Computed values

Crystal & Space group & Functional & Spin moment at the Fe site [μB] \\
\hline
Fe2Ge3 & P-4c2 & revTPSS & 0.44 \\